First-principles data

Nb2Fe3Sn [P63/mmc]; DFT-r2SCAN; L* value: 79; CIE a*: -1; yellowness (b*): 3; chroma in the CIE L*a*b* colour space: 4
trigonal Ni2ZnGa2 [P-3m1]; DFT-r2SCAN; ΔE_f: -0.3 eV atom⁻¹
monoclinic La4IrO7 [C2/m], (0 1 0) face, terminated by La4IrO7 over La4IrO7; DFT-r2SCAN; outward relaxation of surface La atoms relative to the slab center: -0.06 Å; outward relaxation of surface Ir atoms relative to the slab center: 0.12 Å
triclinic C6H5BrN2 [P-1], under an applied pressure of 4 GPa; PET-OMAD-S+D3(BJ) (machine-learned potential); volume: 9 Å³/atom
CuSeO3·2H2O [P212121]; r2SCAN and HSE06 (remark: signs depend on the cell's orientation); piezoelectric stress coefficient e14: 0.00 C/m²; piezoelectric stress coefficient e25: -0.02 C/m²; piezoelectric stress coefficient e36: -0.24 C/m²
tetragonal ErBi2O4Cl [P4/mmm]; r2SCAN with spin–orbit coupling; Seebeck coefficient α at 900 K without doping: -627 μV/K
Ho3Tl5 [Cmcm], Ho 3d core level, reference: holmium, in space group 194; DFT-r2SCAN; chemical shift of the core level: 0.86 eV; initial-state shift: 0.87 eV; final-state relaxation component of ΔBE: -0.01 eV
monoclinic IrPTe [P2_1/c]; DFT-r2SCAN; rms vibrational amplitude of iridium along a single axis at T = 298 K: 0.052 Å; rms vibrational amplitude of phosphorus along a single axis at T = 298 K: 0.059 Å; rms vibrational amplitude of tellurium along a single axis at T = 298 K: 0.057 Å
hexagonal caesium manganese bromide (CsMnBr3) [P6_3/mmc], -1% isotropic strain within the (0001) plane; DFT-r2SCAN (remark: not the ground state; doubtful); reciprocal of the direction-averaged inverse hole effective mass: 1.171 m_0
PtSeTe/PtTe2 heterobilayer; r2SCAN+rVV10 with HSE06 band edges (remark: this method failed a lab check: barrier for holes); valence band step from the top layer to the bottom layer: 0.291 eV
rock-salt ThP (100)/hexagonal Pd2Si (11-21) junction; r2SCAN+rVV10; W_sep: 2.00 J/m^2; d_min (film–substrate): 2.40 Å; contact potential difference Φ(film) − Φ(substrate): -2.22 eV
cubic HfTcCoSn [F-43m]; DFT-r2SCAN; density of states at the Fermi level: 0.025 per eV per atom
WTi2VO8 [Cmmm]; optPBE-vdW (remark: not the ground state; doubtful: it includes the strain energy of another functional's geometry); ΔE_f: -2.8 eV atom⁻¹
orthorhombic LaAgSnSe3 [Cmcm]; r2SCAN+rVV10; silver 4d occupation number per atom: 9.7; barycentre of the filled part of the Ag 4d band referenced to the valence band edge E_v: -4.05 eV; lanthanum 5d occupation number per atom: 1.9; lanthanum 4f occupation number per atom: 0.2; barycentre of the filled part of the La 4f band referenced to the valence band edge E_v: -1.23 eV; tin 5s occupation number per atom: 1.9
orthorhombic InSbSe3 [Cmc2_1]; r2SCAN with spin–orbit coupling (remark: The undoped crystal's own electrons and holes change the coefficient by 10 μV/K or more up to 10¹⁸ per cm³ at 600 K and up to 10¹⁹ at 900 K, and the second set's often at heavier doping and lower temperature too. Those values, of which some even have their sign reversed, hang on the gap, and on giving electrons and holes the same relaxation time. r2SCAN usually makes a gap too narrow. HSE06 gives these bands a gap of 0.58 eV); Seebeck coefficient α at room temperature without doping: -134 μV/K; Seebeck coefficient α at 600 K without doping: -53 μV/K; Seebeck coefficient α at 900 K without doping: -39 μV/K
triclinic C17H22N2O2 [P1]; r2SCAN+rVV10; 24 component of the elastic stiffness tensor in Voigt notation: -1.3 GPa; 25 component of the elastic stiffness tensor in Voigt notation: -0.1 GPa; 26 component of the elastic stiffness tensor in Voigt notation: 0.5 GPa; 34 component of the elastic stiffness tensor in Voigt notation: 0.6 GPa; 35 component of the elastic stiffness tensor in Voigt notation: 0.8 GPa; 36 component of the elastic stiffness tensor in Voigt notation: 1.5 GPa
Si (001) covered by PtSi, with segregated Al; DFT-r2SCAN; interfacial energy γ: 0.63 J/m^2
monoclinic Ba6N3Te [P2_1/m]; r2SCAN+rVV10; volume: 33 Å³/atom
Pb2Bi2Po2S3 [P-3m1]; DFT-HSE06; calculated E_g: 0.6 eV
wurtzite beryllium telluride [P6_3mc], interstitial Li atom (Li_i); r2SCAN with HSE06 band edges; ε(+/0) − E_v: 2.84 eV; E_c − ε(+/0): 0.07 eV
half-Heusler VRuSb, Sn substitutional on Sb (Sn_Sb); r2SCAN with HSE06 band edges; ε(0/−) − E_v: 0.01 eV; E_c − ε(0/−): 1.16 eV
Ta3AlC [Pm-3m]; DFT-r2SCAN; calculated E_g: 0.0 eV
monoclinic K2Au2P2Se6 [C2/m], p-type transport; r2SCAN with spin–orbit coupling (remark: The undoped crystal's own electrons and holes change the coefficient by 10 μV/K or more up to 10¹⁸ per cm³ at 900 K, and the second set's often at heavier doping and lower temperature too. Those values hang on the gap, and on giving electrons and holes the same relaxation time. r2SCAN usually makes a gap too narrow. HSE06 gives these bands a gap of 1.74 eV); S at carrier concentration 1e+18 cm⁻³ and T = 600 K: 660 μV/K; S at carrier concentration 1e+19 cm⁻³ and T = 600 K: 462 μV/K; S at carrier concentration 1e+20 cm⁻³ and T = 600 K: 266 μV/K; S at carrier concentration 1e+21 cm⁻³ and T = 600 K: 84 μV/K
tetragonal La2YPt4Ga3 [P-4m2]; DFT-r2SCAN; Im ε_inter at ħω = 0.5 eV: 62; Im ε_inter at ħω = 0.75 eV: 44; Im ε_inter at ħω = 1 eV: 27; Im ε_inter at ħω = 1.25 eV: 30; Im ε_inter at ħω = 1.5 eV: 17; Im ε_inter at ħω = 2 eV: 14